Computed values

1. Al<sub>2</sub>SiO<sub>4</sub>F<sub>2</sub> (Pnma, no. 62): r2SCAN+SOC r2SCAN gap with the coupling 6.93 eV